Computed values

r²SCAN predicts that Ca3Ga2Ge2 [Immm] has a unit cell volume (14 atoms) of 335.6 Å³ and a volume per atom of 23.97 Å³.

GGA-PBEsol gives AuZn [P2_1/m] a unit cell volume (8 atoms) of 122.8 Å³.

GGA-PBEsol predicts that NaBaSrO6I [F-43m] has a cell volume V (Z = 4) of 566.0 Å³.

PBEsol+D3 gives α-quartz O2Si [P3_121] a unit cell volume (Z = 3) of 105.4 Å³.

GFN1-xTB (tight binding) gives alpha-TiO [C2/m] (remark: doubtful: it relaxed to a cell whose proportions differ from the given one's by over 8%) a conventional cell volume of 216.1 Å³, a number of formula units Z of 10 and a volume per atom of 10.80 Å³.

r²SCAN predicts that BaO5RhSr2 [Immm] has a volume of the conventional unit cell of 271.4 Å³ and a number of formula units Z of 2.

SevenNet-l3i5 (machine-learned potential) predicts that K2NaCuF6 [Fm-3m] (remark: not the ground state) has a conventional cell volume of 584.2 Å³ and a number of formula units Z of 4.

r²SCAN predicts that FeMn3Ni3 [R3m] has a unit cell volume (hexagonal axes) of 217.3 Å³ and a number of formula units Z of 3.

r²SCAN predicts that Ni7Sn3 [C2/m] has a volume of the unit cell of 263.5 Å³ and a number of formula units Z of 2.

HSE predicts that α-SnTe has a unit cell volume (hexagonal axes) of 197.0 Å³ and a number of atoms in the cell of 6.

r2SCAN+rVV10 predicts that Ag4SbSe4 [C2/m] has a unit-cell volume of 400.3 Å³ and a number of formula units Z of 2.

MACE-MPA-0 (machine-learned potential) gives Au4InSn2 [Pbam] (remark: doubtful: it relaxed to a cell whose proportions differ from the given one's by over 8%) a unit cell volume (14 atoms) of 327.6 Å³.

r²SCAN predicts that HfO5Zn3 [Pca2_1] has a conventional cell volume of 860.4 Å³ and a number of atoms in the cell of 72.

SevenNet-l3i5 (machine-learned potential) predicts that Sb2TaReO8 [I-4] has a unit-cell volume of 312.2 Å³ and a number of formula units Z of 2.

r²SCAN gives Ba2In [Pnma] a volume of the unit cell (12 atoms) of 536.0 Å³.

r2SCAN+D4 gives B3Ta2Ti [Cmcm] a conventional cell volume of 261.8 Å³ and a number of atoms in the cell of 24.